formula	space group	functional	result
rhombohedral Cs$_2$Ag$_2$CdCl$_6$	R$\bar{3}$m	r²SCAN+rVV10	principal component of the electric field gradient at the cesium site 1.12 ×10²¹ V/m²; asymmetry parameter η of the Cs EFG tensor 0.00; Cs quadrupolar coupling constant C$_Q$ (absolute value) 0.093 MHz; highest-frequency Cs NQR line 0.020 MHz; principal component of the electric field gradient at the silver site 19.1 ×10²¹ V/m²; asymmetry parameter η of the Ag EFG tensor 0.00
orthorhombic EuIBr	Pnma	r²SCAN+rVV10	principal component of the electric field gradient at the europium site 4.17 ×10²¹ V/m²; asymmetry parameter η of the Eu EFG tensor 0.91; Eu quadrupolar coupling constant C$_Q$ (absolute value) 91.1 MHz; highest-frequency Eu NQR line 24.4 MHz; principal component of the electric field gradient at the iodine site -8.83 ×10²¹ V/m²; asymmetry parameter η of the I EFG tensor 0.03
monoclinic K$_6$H$_2$ClF$_3$	C2/m	DFT-r2SCAN	principal component of the electric field gradient at the hydrogen site 0.019 ×10²¹ V/m²; asymmetry parameter η of the H EFG tensor 0.66; H quadrupolar coupling constant C$_Q$ (absolute value) 0.0013 MHz; highest-frequency H NQR line 0.0012 MHz; principal component of the electric field gradient at the chlorine site 0.95 ×10²¹ V/m²; asymmetry parameter η of the Cl EFG tensor 0.93
HfRuRh2B	P4/mmm	DFT-r2SCAN	principal component of the electric field gradient at the hafnium site 3.71 ×10²¹ V/m²; asymmetry parameter η of the Hf EFG tensor 0.00; Hf quadrupolar coupling constant C$_Q$ (absolute value) 303 MHz; highest-frequency Hf NQR line 64.8 MHz; principal component of the electric field gradient at the ruthenium site -6.10 ×10²¹ V/m²; asymmetry parameter η of the Ru EFG tensor 0.00
triclinic C$_4$H$_{14}$F$_4$N$_2$O$_2$V	P$\bar{1}$	r²SCAN+rVV10	principal component of the electric field gradient at the vanadium site 5.82 ×10²¹ V/m²; asymmetry parameter η of the V EFG tensor 0.40; V quadrupolar coupling constant C$_Q$ (absolute value) 7.32 MHz; highest-frequency V NQR line 1.54 MHz
LiHgInBr4	C2/m	r²SCAN+rVV10	principal component of the electric field gradient at the lithium site 0.037 ×10²¹ V/m²; Li quadrupolar coupling constant C$_Q$ (absolute value) 0.036 MHz; highest-frequency Li NQR line 0.018 MHz; principal component of the electric field gradient at the indium site 2.03 ×10²¹ V/m²; asymmetry parameter η of the In EFG tensor 0.35
monoclinic Ca$_2$MgPt$_2$In$_3$	Cm	DFT-r2SCAN	principal component of the electric field gradient at the magnesium site 1.32 ×10²¹ V/m²; asymmetry parameter η of the Mg EFG tensor 0.47; Mg quadrupolar coupling constant C$_Q$ (absolute value) 6.34 MHz; highest-frequency Mg NQR line 1.83 MHz
orthorhombic Y$_2$AgAl	Pmma	DFT-r2SCAN	principal component of the electric field gradient at the silver site 1.43 ×10²¹ V/m²; asymmetry parameter η of the Ag EFG tensor 0.67; principal component of the electric field gradient at the aluminum site 0.46 ×10²¹ V/m²; asymmetry parameter η of the Al EFG tensor 0.24; Al quadrupolar coupling constant C$_Q$ (absolute value) 1.65 MHz; highest-frequency Al NQR line 0.489 MHz
orthorhombic Cs$_3$MoF$_8$	Cmc2$_1$	r²SCAN+U	principal component of the electric field gradient at the molybdenum site 21.1 ×10²¹ V/m²; asymmetry parameter η of the Mo EFG tensor 0.03; Mo quadrupolar coupling constant C$_Q$ (absolute value) 11.2 MHz; highest-frequency Mo NQR line 3.37 MHz
tetragonal BaYMg$_2$	P4/mmm	DFT-r2SCAN	principal component of the electric field gradient at the barium site -9.66 ×10²¹ V/m²; asymmetry parameter η of the Ba EFG tensor 0.00; Ba quadrupolar coupling constant C$_Q$ (absolute value) 55.1 MHz; highest-frequency Ba NQR line 27.6 MHz; principal component of the electric field gradient at the yttrium site 5.30 ×10²¹ V/m²; asymmetry parameter η of the Y EFG tensor 0.00
hexagonal Y$_3$PtAg$_2$In$_3$	P$\bar{6}$2m	DFT-r2SCAN	principal component of the electric field gradient at the yttrium site -1.19 ×10²¹ V/m²; asymmetry parameter η of the Y EFG tensor 0.77; principal component of the electric field gradient at the silver site 9.38 ×10²¹ V/m²; asymmetry parameter η of the Ag EFG tensor 0.00; principal component of the electric field gradient at the indium site -5.27 ×10²¹ V/m²; asymmetry parameter η of the In EFG tensor 0.25
TaNbBeB	Amm2	DFT-r2SCAN	principal component of the electric field gradient at the tantalum site -11.0 ×10²¹ V/m²; asymmetry parameter η of the Ta EFG tensor 0.17; Ta quadrupolar coupling constant C$_Q$ (absolute value) 842 MHz; highest-frequency Ta NQR line 180 MHz; principal component of the electric field gradient at the niobium site -3.57 ×10²¹ V/m²; asymmetry parameter η of the Nb EFG tensor 0.07
tetragonal FrRbAu$_4$P$_2$	I$\bar{4}$m2	r²SCAN+rVV10	principal component of the electric field gradient at the francium site 19.4 ×10²¹ V/m²; asymmetry parameter η of the Fr EFG tensor 0.00; principal component of the electric field gradient at the rubidium site 3.74 ×10²¹ V/m²; asymmetry parameter η of the Rb EFG tensor 0.00; Rb quadrupolar coupling constant C$_Q$ (absolute value) 12.1 MHz; highest-frequency Rb NQR line 6.03 MHz
orthorhombic SrRh$_2$H$_7$	Cmmm	DFT-r2SCAN	principal component of the electric field gradient at the strontium site -4.08 ×10²¹ V/m²; asymmetry parameter η of the Sr EFG tensor 0.09; Sr quadrupolar coupling constant C$_Q$ (absolute value) 30.1 MHz; highest-frequency Sr NQR line 5.01 MHz; principal component of the electric field gradient at the rhodium site -3.75 ×10²¹ V/m²; asymmetry parameter η of the Rh EFG tensor 0.38
Co2AuTe4	Fd-3m, No. 227	DFT-r2SCAN	principal component of the electric field gradient at the cobalt site -1.24 ×10²¹ V/m²; asymmetry parameter η of the Co EFG tensor 0.00; Co quadrupolar coupling constant C$_Q$ (absolute value) 12.6 MHz; highest-frequency Co NQR line 2.70 MHz; principal component of the electric field gradient at the gold site 0.00 ×10²¹ V/m²; principal component of the electric field gradient at the tellurium site 12.5 ×10²¹ V/m²
Hf3Zr3FeSn2	P-62m	DFT-r2SCAN	principal component of the electric field gradient at the hafnium site -8.76 ×10²¹ V/m²; asymmetry parameter η of the Hf EFG tensor 0.07; Hf quadrupolar coupling constant C$_Q$ (absolute value) 714 MHz; highest-frequency Hf NQR line 153 MHz; principal component of the electric field gradient at the zirconium site 6.21 ×10²¹ V/m²; asymmetry parameter η of the Zr EFG tensor 0.63